{"compound": "Ba4AgMo5O20", "space_group": "P-1", "method": "r²SCAN+U", "total magnetic moment per formula unit [μB]": 0.00}